Q: What does r2SCAN+rVV10 give for Al2Si2O5(OH)4 in P1?
A: The shear modulus is 28.7 GPa, the Young's modulus is 75.7 GPa, the Poisson ratio is 0.32, the density is 2.65 g/cm³, the hydrostatic bulk modulus is 64.1 GPa and the universal anisotropy index is 8.3.
Experiment gives it a shear modulus of 19.7 GPa (kaolinite), a Young's modulus of 51.97 GPa (kaolinite), a Poisson's ratio of 0.319 (kaolinite), a density of 2.6 g/cm³ (kaolinite, specific gravity) and a bulk modulus of 47.9 GPa (kaolinite).